First-principles data

| Compound | Method | Remark | Result |
|---|---|---|---|
| In0.875Ga0.125As/GaAs0.625Sb0.375 on InP(001) | HSE06 + spin-orbit coupling | - | conduction band offset ΔE_c (positive if lower in In₀.₈₇₅Ga₀.₁₂₅As) 0.509 eV; valence band offset ΔE_v (positive if lower in GaAs₀.₆₂₅Sb₀.₃₇₅) -0.241 eV; calculated bandgap of In₀.₈₇₅Ga₀.₁₂₅As 0.369 eV; calculated bandgap of GaAs₀.₆₂₅Sb₀.₃₇₅ 0.637 eV |
| interface of Hg₀.₆₂₅Zn₀.₃₇₅S with Hg₀.₂₅Zn₀.₅Mg₀.₂₅S, strained to ZnSe (001) | HSE06 + spin-orbit coupling | - | conduction band offset ΔE_c (positive if lower in Hg₀.₆₂₅Zn₀.₃₇₅S) 0.824 eV; valence band offset ΔE_v (positive if lower in Hg₀.₂₅Zn₀.₅Mg₀.₂₅S) 0.373 eV; calculated bandgap of Hg₀.₆₂₅Zn₀.₃₇₅S 1.213 eV; calculated bandgap of Hg₀.₂₅Zn₀.₅Mg₀.₂₅S 2.410 eV |
| interface of InAs with In₀.₃₁₂₅Ga₀.₆₈₇₅Sb, strained to AlSb (001) | HSE06 + spin-orbit coupling | - | conduction band offset ΔE_c (positive if lower in InAs) 0.753 eV; valence band offset ΔE_v (positive if lower in In₀.₃₁₂₅Ga₀.₆₈₇₅Sb) -0.605 eV; calculated bandgap of InAs 0.175 eV; calculated bandgap of In₀.₃₁₂₅Ga₀.₆₈₇₅Sb 0.323 eV |
| interface of In₀.₄₃₇₅Al₀.₅₆₂₅As₀.₇₅P₀.₂₅ with In₀.₁₈₇₅Ga₀.₈₁₂₅As₀.₈₇₅P₀.₁₂₅, strained to InP (001) | HSE06 + spin-orbit coupling | - | conduction band offset ΔE_c (positive if lower in In₀.₄₃₇₅Al₀.₅₆₂₅As₀.₇₅P₀.₂₅) -0.518 eV; valence band offset ΔE_v (positive if lower in In₀.₁₈₇₅Ga₀.₈₁₂₅As₀.₈₇₅P₀.₁₂₅) -0.440 eV; calculated bandgap of In₀.₄₃₇₅Al₀.₅₆₂₅As₀.₇₅P₀.₂₅ 1.670 eV; calculated bandgap of In₀.₁₈₇₅Ga₀.₈₁₂₅As₀.₈₇₅P₀.₁₂₅ 0.712 eV |
| AlAs/In0.375Al0.625As0.25P0.75 on GaAs(001) | HSE06 + spin-orbit coupling | - | conduction band offset ΔE_c (positive if lower in AlAs) 0.020 eV; valence band offset ΔE_v (positive if lower in In₀.₃₇₅Al₀.₆₂₅As₀.₂₅P₀.₇₅) 0.088 eV; calculated bandgap of AlAs 1.971 eV; calculated bandgap of In₀.₃₇₅Al₀.₆₂₅As₀.₂₅P₀.₇₅ 2.080 eV |
| interface of GaAs₀.₁₂₅P₀.₈₇₅ with Al₀.₈₇₅Ga₀.₁₂₅As, strained to GaAs (001) | HSE06 + spin-orbit coupling | - | conduction band offset ΔE_c (positive if lower in GaAs₀.₁₂₅P₀.₈₇₅) 0.0825 eV; valence band offset ΔE_v (positive if lower in Al₀.₈₇₅Ga₀.₁₂₅As) 0.267 eV; calculated bandgap of GaAs₀.₁₂₅P₀.₈₇₅ 1.61 eV; calculated bandgap of Al₀.₈₇₅Ga₀.₁₂₅As 1.96 eV |
| interface of LaGa₀.₇₅Sc₀.₂₅O₃ with K₀.₅Ag₀.₅Nb₀.₇₅Sb₀.₂₅O₃, strained to K₀.₅Ag₀.₅TaO₃ (001) | a dielectric-dependent hybrid + spin-orbit coupling | this method failed a lab check: barrier for electrons | conduction band offset ΔE_c (positive if lower in LaGa₀.₇₅Sc₀.₂₅O₃) -3.29 eV |
| interface of KNbO₃ with SrZr₀.₇₅Ti₀.₂₅O₃, strained to PrScO₃ (001) | a dielectric-dependent hybrid + spin-orbit coupling | this method failed a lab check: barrier for electrons | conduction band offset ΔE_c (positive if lower in KNbO₃) 1.584 eV |